Na₄NpO₅ (I4/m, #87)
functional: DFT (r2SCAN)
√⟨u²⟩ per Cartesian component for Na at 298 K: 0.110 angstrom
√⟨u²⟩ per Cartesian component for Np at 298 K: 0.066 angstrom
√⟨u²⟩ per Cartesian component for O at 298 K: 0.088 angstrom

Cu₄HfSe₄ (I4̄2m, #121)
functional: DFT (r2SCAN)
√⟨u²⟩ per Cartesian component for Cu at 298 K: 0.124 angstrom
√⟨u²⟩ per Cartesian component for Hf at 298 K: 0.076 angstrom
√⟨u²⟩ per Cartesian component for Se at 298 K: 0.099 angstrom